DFT results

DFT (LDA) gives a silver atom occupying a copper lattice site (Ag$_{\mathrm{Cu}}$) in Cu$_{2}$In$_{2}$S$_{3}$Te [No. 5] (1 out of 8) (remark: doubtful: it includes the strain energy of another functional's geometry) a substitution energy of 0.29 eV. PET-OMat-S (machine-learned potential) predicts that a silicon atom occupying a boron lattice site (Si$_{\mathrm{B}}$) in RbBC$_{4}$N$_{4}$ [No. 88] (1 out of 4) has a substitution energy of 1.82 eV. DFT-PBEsol predicts that Fe substituting for Pt in Pt2NiCu9 [P-3m1] (1 in 6) has a substitution energy of 1.30 eV. PET-OMat-S (machine-learned potential) predicts that a scandium atom occupying a niobium lattice site (Sc$_{\mathrm{Nb}}$) in monoclinic YNbO$_{4}$ (1 out of 4) has a substitution energy of 2.97 eV. DFT (LDA) gives a hafnium atom occupying a titanium lattice site (Hf$_{\mathrm{Ti}}$) in TiPtCu$_{4}$ [No. 216] (1 out of 4) (remark: doubtful: it includes the strain energy of another functional's geometry) a substitution energy of -0.91 eV. DFT-r2SCAN predicts that Cd substituting for Zn (next to 1 Ni and 2 Zn) in La2NiZn3 [Pmm2] (1 in 12) has a substitution energy of 0.07 eV. DFT-HSE06 gives Sr substituting for Ba in BaC2 [C2/c] (1 in 8) a substitution energy of -0.01 eV. DFT-HSE06 predicts that Mg substituting for Hf in rock-salt HfN [Fm-3m] (1 in 27) (remark: doubtful) has a substitution energy of 0.77 eV.